Simulation summary

With DFT (r2SCAN), we obtain for Pb3ZrTi2O9 (space group Pmm2) a Bader partial charge averaged over Pb sites of 1.42 e, a Bader partial charge averaged over Zr sites of 2.63 e, a Bader partial charge averaged over Ti sites of 2.29 e and a Bader partial charge averaged over O sites of -1.27 e. Calculations on Fe₂Rb₈O₇ (space group P2₁/c) with r²SCAN+U yield a Bader partial charge averaged over Rb sites of 0.80 e, a Bader partial charge averaged over Fe sites of 1.68 e and a Bader partial charge averaged over O sites of -1.40 e. Calculations on Cs2Se2S (space group Cmc21) with r²SCAN+rVV10 yield a Bader partial charge averaged over Cs sites of 0.78 e, a Bader partial charge averaged over Se sites of -0.58 e and a Bader partial charge averaged over S sites of -0.41 e. With r²SCAN+rVV10, we obtain for C₁₅H₂₄CrN₃ (space group R3) a Bader partial charge averaged over N sites of -1.09 e, a Bader partial charge averaged over H sites of 0.06 e, a Bader partial charge averaged over Cr sites of 1.66 e and a Bader partial charge averaged over C sites of 0.01 e.